Simulation summary

formula & space group & functional & unit cell volume (Z = 4) [Å³] \\
\hline
Na$_{2}$ZrSe$_{3}$ & C2/m & r2SCAN+rVV10 & 564.7 \\